First-principles data

## Mg2HgZn2S5 (I-4m2), on the lattice of Mg2HgZn2Se5
r2SCAN+D4 results
hole effective mass mh* harmonically averaged over directions: 0.609 m0

## AlGa2B2As5 (P1, No. 1)
MS1 results
hole effective mass mh* harmonically averaged over directions: 0.224 m0

## Hg3GeO4 (P1, No. 1), (100) in-plane biaxial strain of +0.75%
DFT (LDA) results
hole effective mass mh* harmonically averaged over directions: 1.183 m0

## Hf2Sn3S4Se6 (P3m1), +0.75% biaxial strain in the (0001) plane
rev-vdW-DF2 results
hole effective mass mh* harmonically averaged over directions: 0.285 m0
strain energy per atom: 1.078 meV per atom
average of the two in-plane principal stresses (tension taken as positive): 0.981 GPa

## ordered Cs3AuI0.5Br1.5 (C2, No. 5)
DFT-r2SCAN results
remark: doubtful
hole effective mass mh* harmonically averaged over directions: 1.827 m0

## Al3GaScAs5 (Imm2, No. 44)
DFT (LDA) results
hole effective mass mh* harmonically averaged over directions: 0.452 m0

## ZnSrTeO5 (C2/c, No. 15)
DFT-PBEsol results
hole effective mass mh* harmonically averaged over directions: 1.957 m0
maximum phonon frequency at Γ (simulation cell): 754.7 cm⁻¹

## Be2BO3H (R-3c, No. 167), +3% biaxial strain in (0001), no Poisson relaxation
DFT-r2SCAN results
hole effective mass mh* harmonically averaged over directions: 1.554 m0
strain energy per atom: 21.87 meV per atom
average of the two in-plane principal stresses (tension taken as positive): 11.98 GPa

## mercury(II) molybdate (P2/c, No. 13)
AM05 results
hole effective mass mh* harmonically averaged over directions: 1.056 m0

## In2TlCsICl3 (P1, No. 1), P1-type order, 45% pairs of dissimilar atoms
DFT-r2SCAN results
remark: doubtful
hole effective mass mh* harmonically averaged over directions: 1.596 m0

## ScGa4AlN6 (P3m1)
DFT-r2SCAN results
hole effective mass mh* harmonically averaged over directions: 0.603 m0

## NbTaAgLiO6 (R3, No. 146)
DFT-PBEsol results
remark: doubtful
hole effective mass mh* harmonically averaged over directions: 1.931 m0

## ordered Rb0.5K0.5Sr0.75Ca0.25Bi (Fmm2, No. 42)
r2SCAN+D3(BJ) results
remark: doubtful
hole effective mass mh* harmonically averaged over directions: 1.056 m0

## ZnHg2Sn2S5 (R3m, No. 160)
DFT-PBEsol results
remark: doubtful: the gap is so narrow that the bands may be inverted
hole effective mass mh* harmonically averaged over directions: 0.234 m0

## aluminum sulfide (Cm, No. 8), lattice fixed to that of Ga2S3
DFT-r2SCAN results
remark: doubtful
hole effective mass mh* harmonically averaged over directions: 1.193 m0

## P3Cl14Br (I4/m, No. 87), under uniaxial strain of -1% in the [110] direction
DFT-PBEsol results
remark: doubtful
hole effective mass mh* harmonically averaged over directions: 2.645 m0